DFT results

formula; space group; system; method; mean width of the phonons, as a share of their frequency, in HSE06 at 300 K [%]
divanadium pentoxide; P42/m; temperature: 300; Boltzmann equation in the hybrid HSE06; 11.9
NaAuO2; Cmcm; -; Boltzmann equation in the hybrid HSE06; 10.2